First-principles data

crystal	space group	case	method	result
RbTl2Br3	Immm	-	r2SCAN+rVV10	occupied Br 4p band centre relative to the VBM -1.65 eV
C24H24N10O8Zn	No. 2	-	r2SCAN+rVV10	E_above_hull 366 meV/atom; cohesive energy 4.81 eV atom⁻¹; theoretical density 1.69 g cm⁻³
C4H14N2O10S2V	No. 2	-	r2SCAN+U+rVV10	electron effective mass along [100] 2.6 m_e
In4PAs2Sb	I-4	N substituting for As (site 2 of 2), 1 in 8	DFT (PBEsol)	substitution energy E_sub 1.62 eV